First-principles data

With PBEsol, we obtain for Ca3CdRu2Zn6 (R3m) a conventional cell volume (hexagonal axes, Z = 3) of 628.6 Å³ and a volume per atom of 17.46 Å³.
With r2SCAN, we obtain for Ti$_{2}$VFe$_{3}$Ge$_{3}$ (Pnma) a unit cell volume of 503.6 Å³, a number of formula units Z of 4 and a volume per atom of 13.99 Å³.
With r2SCAN, we obtain for Mn$_{4}$Co$_{8}$Sb$_{3}$As (Pm$\bar{3}$m) a unit-cell volume (16 atoms) of 207.0 Å³.
Calculations on Al$_{7}$P$_{4}$Sb$_{3}$ (R3) with PBEsol yield a conventional cell volume (hexagonal axes) of 1000 Å³, a number of atoms in the cell of 42 and a volume per atom of 23.81 Å³.
With r2SCAN, we obtain for VCoB$_{2}$ (I$\bar{4}$m2) a conventional cell volume of 132.9 Å³, a number of atoms in the cell of 16 and a volume per atom of 8.308 Å³.
Calculations on W$_{3}$TaNb$_{2}$Pt$_{6}$ (C2/m) with PET-OMat-S (machine-learned potential) yield a unit cell volume of 383.9 Å³, a number of atoms in the cell of 24 and a volume per atom of 16.00 Å³.
With PBEsol, we obtain for SrCaTi$_{2}$O$_{6}$ (Imm2) a unit cell volume (20 atoms) of 229.5 Å³.
With PBEsol, we obtain for NaBaHgBi (F$\bar{4}$3m) a unit cell volume of 516.8 Å³, a number of atoms in the cell of 16 and a volume per atom of 32.30 Å³.
With PBEsol, we obtain for ZrTi$_{3}$V$_{2}$N$_{6}$ (Pmm2) a unit cell volume of 113.8 Å³, a number of formula units Z of 1 and a volume per atom of 9.487 Å³.
Calculations on Ba$_{2}$SmInSe$_{5}$ (Cmc2$_{1}$) with vdW-DF-cx yield a unit cell volume (36 atoms) of 1059 Å³ and a volume per atom of 29.41 Å³.
Calculations on TaSi (P$\bar{6}$m2) with LDA yield a unit cell volume of 30.91 Å³ and a number of formula units Z of 1.
Calculations on HfNbTi$_{2}$O$_{8}$ (Cmmm) with CHGNet 0.3.0 (machine-learned potential) yield a volume of the unit cell (24 atoms) of 279.0 Å³.
With r2SCAN, we obtain for LaCu2 (P6/mmm) a cell volume of 61.92 Å³ and a number of atoms in the cell of 3.
With r2SCAN, we obtain for BaFeO$_{3}$ (P6$_{3}$mc) a unit-cell volume (Z = 4) of 258.8 Å³.
With r2SCAN+D3(BJ), we obtain for C$_{11}$H$_{15}$CuCl$_{2}$N$_{2}$O$_{2}$ (P1) a unit cell volume of 317.3 Å³ and a number of atoms in the cell of 33.
Calculations on RuWCN (P-6m2) with PBEsol yield a unit cell volume of 80.11 Å³ and a number of formula units Z of 2.
Calculations on Co4BC (Fdd2) with MACE-MPA-0 (machine-learned potential) (remark: doubtful: it relaxed to a cell whose proportions differ from the given one's by over 8%) yield a unit-cell volume (Z = 8) of 446.6 Å³ and a volume per atom of 9.303 Å³.
Calculations on In$_{3}$AlAs$_{2}$Bi$_{2}$ (P3m1) with r2SCAN yield a conventional cell volume (8 atoms) of 253.6 Å³ and a volume per atom of 31.71 Å³.
With r2SCAN+U, we obtain for Li$_{4}$V$_{3}$(CO$_{3}$)$_{6}$ (P$\bar{1}$) a volume of the conventional unit cell of 305.0 Å³ and a number of formula units Z of 1.
With r2SCAN+rVV10, we obtain for MgAsP (C222) a unit cell volume of 540.2 Å³ and a number of atoms in the cell of 24.
Calculations on PbSi (Pm$\bar{3}$m) with PET-OMAD-S (machine-learned potential) yield a volume of the unit cell (Z = 1) of 45.99 Å³.
Calculations on KCuC$_{2}$ (P4/mmm) with LDA yield a volume of the conventional unit cell of 82.89 Å³ and a number of formula units Z of 1.
With PBEsol, we obtain for AgCd$_{2}$FeO$_{4}$ (P2/m) a unit-cell volume of 99.19 Å³ and a number of formula units Z of 1.
With AM05, we obtain for MgHN (Ama2) a conventional cell volume of 114.6 Å³, a number of atoms in the cell of 12 and a volume per atom of 9.553 Å³.
Calculations on Hf$_{4}$CN$_{3}$ (Cmmm) with PBEsol yield a unit cell volume (16 atoms) of 184.8 Å³.
With HSE06, we obtain for Ag$_{2}$CuZn (P4mm) a cell volume (Z = 1) of 61.54 Å³.
With r2SCAN, we obtain for ZnInPTe (R3m) a unit cell volume (hexagonal axes, Z = 3) of 323.1 Å³.
Calculations on Lu$_{3}$ScS$_{4}$ (Pm$\bar{3}$m) with SevenNet-0 (machine-learned potential) yield a cell volume V (Z = 1) of 153.0 Å³.
With HSE06+D3, we obtain for Rb$_{2}$GeS$_{3}$ (C2/m) a cell volume V (24 atoms) of 696.2 Å³.
Calculations on Y$_{3}$Co$_{7}$Ru$_{2}$ (R$\bar{3}$m) with MACE-MPA-0 (machine-learned potential) yield a unit cell volume (hexagonal axes) of 544.2 Å³, a number of atoms in the cell of 36 and a volume per atom of 15.12 Å³.
Calculations on SrBe$_{2}$P$_{2}$ (I4/mmm) with HSE06 yield a unit cell volume of 167.1 Å³ and a number of atoms in the cell of 10.
With r2SCAN+U, we obtain for CoFeTa$_{4}$O$_{12}$ (Cmmm) a conventional cell volume (36 atoms) of 416.2 Å³.